| formula | space group | theory | energy above hull [meV/atom] | cohesive energy [eV/atom] | states at Fermi level [per eV per atom] | unenhanced Sommerfeld coefficient [mJ/(mol K²)] | density [g/cm³] |
|---|---|---|---|---|---|---|---|
| tetragonal CoRhAl$_2$ | P4/mmm | r²SCAN | 8 | 5.18 | 0.22 | 2.08 | 7.27 |